Calculations on RbZn2(HPO4)(PO4) (P-1) (evaluated at temperature T = 300 K) with r2SCAN yield a frequency below which heat is carried (50%) of 36 cm-1 and a frequency below which heat is carried (90%) of 107 cm-1.
Calculations on BiFeSbO6 (P-3) with r2SCAN+U yield a magnetic moment of 0.00 μB/atom.
With r2SCAN, we obtain for SrAl2GeO6 (C2/c) an elastic constant (C44) of 29.4 GPa, an elastic constant (C55) of 48.8 GPa, an elastic constant (C66) of 42.9 GPa, an elastic constant (C15) of 15.6 GPa, an elastic constant (C25) of 8.3 GPa and an elastic constant (C35) of 7.4 GPa.
With HSE06, we obtain for Li4HgCd3S6 (P4_2cm) a computed band gap of 2.43 eV.
Calculations on the InGaAs (In content 56.25%)/InGaP (In content 87.5%) heterojunction on a (001) InP substrate with HSE06 with spin–orbit coupling yield an electron barrier from the first layer into the second of 0.339 eV, a hole barrier from the first layer into the second of 0.406 eV, a computed first layer's gap of 0.601 eV and a computed second layer's gap of 1.345 eV.
Calculations on PSeBr (P2_1/c) with r2SCAN+rVV10 yield an energy above hull of 17 meV/atom, a cohesive energy of 2.77 eV/atom and a density of 3.81 g/cm³.
Calculations on V(Ca) in takedaite (tricalcium diborate) with r2SCAN with HSE06 band edges (remark: further charges may be stable) yield a unpaired electrons (charge +2) of 0.00, a unpaired electrons (charge -1) of 1 and a unpaired electrons (charge -2) of 0.00.
Calculations on ZnPd2SiO5 (Cc) with the learned potential PET-MAD, at its own relaxed structure and not DFT's yield a volume in a learned potential, at its own relaxed structure of 11.58 Å³ per atom, a formation energy in a learned potential, at its own relaxed structures of -1.426 eV per atom and an energy above rivals in a learned potential, at its own relaxed structures of 221 meV per atom.
With PBEsol, we obtain for Pb3ZnSe3Te (R3m) (cell parameters taken from Pb3CdSe3Te) (remark: doubtful: the cell's symmetry or starting geometry may have kept it from a lower structure; without LO-TO splitting) a highest zone-center phonon of 141 cm-1.
Calculations on NiFeCl6 (C2/m) with r2SCAN+U+rVV10 yield a nearest neighbours (Fe–Cl) of 2.34 Å and a nearest neighbours (Ni–Cl) of 2.35 Å.
Calculations on CaLa2Zn (P4/mmm) with r2SCAN yield an interband ε2 (0.5 eV) of 61, an interband ε2 (0.75 eV) of 49, an interband ε2 (1 eV) of 37, an interband ε2 (1.25 eV) of 28, an interband ε2 (1.5 eV) of 25 and an interband ε2 (2 eV) of 14.
Calculations on MgCd2Se2S (Cmc2_1) (evaluated at temperature T = 300 K) with r2SCAN+rVV10 yield a lattice thermal conductivity (a) of 3.8 W/(m K), a lattice thermal conductivity (b) of 4.1 W/(m K) and a lattice thermal conductivity (c) of 4.4 W/(m K).
With r2SCAN+rVV10, we obtain for Ba2Pd5Bi3 (Ibam) a plasma frequency of 2.18 eV, a rms Fermi velocity of 2.59 ×10⁵ m/s, a resistivity times mean free path of 29.3 ×10⁻¹⁶ Ω m², a lowest plasma frequency of 1.72 eV, a highest plasma frequency of 2.49 eV and a resistivity times mean free path along best axis of 22.9 ×10⁻¹⁶ Ω m².
Calculations on LaNiO4 (P-1) (+1% [001] uniaxial strain) with PET-OMat-S (machine-learned potential) yield a lowest optical phonon at the zone centre (negative if imaginary) of 90.45 cm⁻¹.
Calculations on RbK2BN2 (I4/mmm) with r2SCAN yield an energy above hull of 15 meV/atom, a cohesive energy of 3.57 eV/atom and a density of 2.76 g/cm³.
With a fit to the RPA's screening (on r2SCAN's bands), we obtain for TmIn3Al8P12 (P1) an inverse range of the screening of 1.20 Å⁻¹.